{"compound": "Ag2SiS3", "space_group": "P21/c", "method": "r²SCAN", "static dielectric constant": 10}
{"compound": "calcium lead fluoride Ca₃PbF₂", "space_group": "Cmcm, no. 63", "method": "HSE06", "computed band gap [eV]": 1.3}
{"compound": "InBi₂S₄F", "space_group": "C2/m, no. 12", "method": "r2SCAN shifted to the HSE06 gap", "refractive index at 589 nm (at 55° from c)": 2.79, "refractive index at 589 nm (at 19° from a)": 3.11, "refractive index at 589 nm (along b)": 3.16}
{"compound": "barium silver bismuth selenide BaAgBiSe₃", "space_group": "P2₁/m, no. 11", "method": "r2SCAN+rVV10", "bulk modulus [GPa]": 42}
{"compound": "(001) Cd₂₁Se₂₂S surface", "space_group": "P1̄, no. 2", "method": "r²SCAN", "remark": "perhaps lowered by a distortion", "surface energy [J/m2]": 0.3}
{"compound": "lanthanum tantalum nitride LaTaN₃", "space_group": "Cm, no. 8", "system": "at a temperature of 300 K", "method": "r²SCAN", "cubic forces at classical thermal displacements percent of harmonic": 14, "four phonon percent of heat carrying phonons scattering": 4, "tunnelling percent of conductivity": 3}
{"compound": "wurtzite GaN", "space_group": "P6₃mc, no. 186", "system": "Cr in an interstitial position", "method": "r2SCAN with HSE06 band edges", "remark": "further charges may be stable", "unpaired electrons (charge +3)": 3, "unpaired electrons (charge +2)": 4, "unpaired electrons (charge +1)": 5}
{"compound": "Sn₅Ge₂Si₅", "space_group": "P3m1, no. 156", "system": "Si-site P (site 5 of 5), 1-in-15 replacement", "method": "HSE06", "density of states within about 0.4 eV of the Fermi level [states/eV per atom]": 0.096}